{"compound": "pyrite-type AuSb2", "method": "PBEsol with the coupling to phonons", "Sommerfeld coefficient γ [mJ/(mol K²)]": 3.77}